Calculated properties

Formula  Space group  Functional  Density of states within about 0.2 eV of the Fermi level [states/eV per atom]  Mean Fermi velocity [10⁵ m/s]
RhPd  I41/amd  LAK  1.625  3.048